Computed values

Calculations on NiMn2Te4 [C2/m] with r²SCAN yield a Fermi-level DOS projected onto Ni 3d orbitals (per eV per Ni atom) of 0.36, a Fermi-level DOS projected onto Mn 3d orbitals (per eV per Mn atom) of 0.16, a Fermi-level DOS projected onto Te 5s orbitals (per eV per Te atom) of 0.011 and a Fermi-level DOS projected onto Te 5p orbitals (per eV per Te atom) of 0.40.
Calculations on p-type conduction in AgRb₂AsS₄ [P1̄, #2] with HSE06 with spin–orbit coupling yield a maximum power factor per unit relaxation time (PF/τ) at room temperature of 9.9 ×10¹⁰ W/(m K² s), a maximum power factor per unit relaxation time (PF/τ) at 600 K of 16 ×10¹⁰ W/(m K² s) and a maximum power factor per unit relaxation time (PF/τ) at 900 K of 18 ×10¹⁰ W/(m K² s).
Calculations on ZnGaInO₄ [R3m, #160] with r²SCAN yield an a of 3.311 angstrom, a length of lattice vector c of 25.76 angstrom, a mass density of 6.395 g cm⁻³ and a mean distance to the closest neighbouring atom of 1.981 angstrom. When ZnGaInO4 (R-3m) is measured, the density is 6.1 g/cm³ (single crystal, epitaxial film, X-ray reflectivity).
With r2SCAN+rVV10 shifted to the HSE06 gap, we obtain for Ba2TeSe5 [Cm] a n(589 nm) at 23° from the a axis of 2.85, a refractive index n_b at 589 nm of 3.50 and a principal index of refraction at λ = 589 nm with vibration direction 64° from c of 2.53.
With r²SCAN, we obtain for Sc3Ru2IrAl3 [P-62m] a N(E_F) including spin-orbit coupling of 0.67 per eV per atom and a spin-orbit-corrected cohesive energy E_coh of 5.33 eV/atom.
With r2SCAN+rVV10, we obtain for VTeSe4 [P-1] a magnetic moment per atom of 0.00 Bohr magnetons per atom.
With r2SCAN+U, we obtain for MnRb₂F₅ [P4/mmm, #123] a mass density of 3.52 g cm⁻³ and a formation energy ΔE_cp relative to the most competing phases of -7 meV atom⁻¹.
With r²SCAN, we obtain for RuNa₃KO₅ [C2/m, #12] a n(K 3p) per atom summed over filled states of 6.0, a mean energy of the filled potassium 3p states measured from the valence band edge of -12.72 eV, a n(Ru 4d) per atom summed over filled states of 5.4, a mean energy of the filled ruthenium 4d states measured from the valence band edge of -5.14 eV, a n(O 2p) per atom summed over filled states of 5.0 and a mean energy of the filled oxygen 2p states measured from the valence band edge of -2.85 eV.
Calculations on Tiᵢ in Sr₂TiO₉P₂ [Cc, #9] (in the growth that favours it most) with r2SCAN with HSE06 band edges (remark: further charges may be stable) yield an E_form at the VBM (q = +4) of -9.14 eV, an E_form at the VBM (q = +3) of -6.63 eV and an E_form at the VBM (q = +2) of -3.53 eV.
With r²SCAN, we obtain for ZnRh₂Ta [I4/mmm, #139] an optical absorption per unit volume of a small spherical particle in water between 400 and 700 nm of 9.5 μm²/μm³ and an optical absorption per unit volume of a small spherical particle in water between 700 and 1350 nm of 4.6 μm²/μm³.
Calculations on MgCa₂Ge₂ [P4/mbm, #127] with r²SCAN yield a net magnetization of 0.040 T and a spin polarization at E_F of 23 %.
Calculations on Hg2Te2Se3S [Cm] (+0.75% biaxial strain in the (001) plane) with PET-OMat-S+D3(BJ) (machine-learned potential) yield a lowest Γ-point phonon frequency excluding acoustic modes (imaginary reported as negative) of 30.48 cm⁻¹.
With r²SCAN, we obtain for Ag₈Ca [I4/mmm, #139] a NN Ag–Ag separation of 2.84 angstrom and a minimum Ca–Ag interatomic distance of 2.99 angstrom.
With r²SCAN, we obtain for CuAlSi2As4 [Pc] a bulk modulus K of 82 GPa.
Calculations on ordered Sr₀.₂₅Ca₀.₇₅Se [Cmmm, #65] (at 600 K) with r2SCAN+rVV10 yield a frequency below which phonons contribute 50% of κ_L in 100 nm grains of 80 cm⁻¹ and a frequency below which phonons contribute 90% of κ_L in 100 nm grains of 136 cm⁻¹.
Calculations on In5As2Sb3 [R-3m] with PBEsol yield a lowest Γ-point phonon frequency excluding acoustic modes (imaginary reported as negative) of 39.58 cm⁻¹.